[r²SCAN+rVV10 with HSE06 band edges] Ca5Bi3F (#140), bismuth antisite on the fluorine site, at the allowed chemical potentials that minimize its formation energy (remark: further charges may be stable): formation energy in the 0 charge state with the Fermi level at the valence band maximum = 2.47 eV, formation energy in the -1 charge state with the Fermi level at the valence band maximum = 2.66 eV, formation energy in the -2 charge state with the Fermi level at the valence band maximum = 3.34 eV